TiSi₂O₆ in C2, no. 5
functional: DFT-PBEsol
remark: doubtful: two programs disagree under PBEsol
direction-averaged CLTE at 300 K: 13.04 ppm/K